{"formula": "LaPdZn4Si2", "sg": "P4/mmm", "xc": "r2SCAN", "cell volume V (Z = 1) [Å³]": 142.9, "volume per atom [Å³]": 17.86}
{"formula": "orthorhombic Al5Pt4Y2", "sg": "Fmmm", "xc": "r2SCAN", "cell volume V (Z = 4) [Å³]": 800.4, "volume per atom [Å³]": 18.19}
{"formula": "monoclinic OsO4", "sg": "C2/c", "xc": "r2SCAN+rVV10", "cell volume V (20 atoms) [Å³]": 293.0}
{"formula": "trigonal PuCrLaO6", "sg": "P-31c", "xc": "r2SCAN", "cell volume V [Å³]": 254.7, "number of formula units Z": 2}
{"formula": "orthorhombic Al2Ru3Ti", "sg": "Cmmm", "xc": "r2SCAN", "cell volume V (Z = 2) [Å³]": 163.7}
{"formula": "pseudobrookite TiGa2O5", "xc": "r2SCAN", "cell volume V (Z = 4) [Å³]": 357.0}
{"formula": "orthorhombic MoNbN2", "sg": "Pmm2", "xc": "PET-OMat-S (machine-learned potential)", "cell volume V (Z = 1) [Å³]": 42.46, "volume per atom [Å³]": 10.61}
{"formula": "orthorhombic IrO2H", "sg": "Pnnm", "xc": "r2SCAN+rVV10", "cell volume V (8 atoms) [Å³]": 66.72}
{"formula": "orthorhombic Ni2RhLa2", "sg": "Immm", "xc": "HSE06", "cell volume V [Å³]": 195.2, "number of atoms in the cell": 10}
{"formula": "Cs2Pb2S3", "sg": "R32", "xc": "r2SCAN", "cell volume V (hexagonal axes, Z = 3) [Å³]": 889.6}
{"formula": "K2NiF4-type ZrBa2O4", "xc": "PET-OMAD-S (machine-learned potential)", "cell volume V (Z = 2) [Å³]": 233.0}
{"formula": "trigonal Zn2BeSe2Te", "sg": "P3m1", "xc": "HSE06", "cell volume V [Å³]": 137.2, "number of formula units Z": 1}